compound	symmetry	theory	magnetic moment [μB/formula unit]
AuCa2Cu9	Pmm2	r²SCAN	0.00
Ra2BaLaPd4	P21/m	r²SCAN	0.00
HNSi	Pmn2_1	r²SCAN	0.00
NiO8RbTc2	C2/m	r2SCAN+U	1.00
Al8Mn4U	I4/mmm	r²SCAN	8.04
Au5In3La3Rh	P3m1	r²SCAN	0.00
P5SiTi2V	C2/m	r2SCAN+rVV10	0.00
WSi2P4	P63/mmc	r2SCAN+rVV10	0.00